## Cd5Hg2SeTe6 [Imm2, orthorhombic]
r²SCAN results
conventional cell volume: 961.3 Å³
number of formula units Z: 2